MnTe [I4/mmm] by r2SCAN+rVV10 => net moment 0.99 μB/formula unit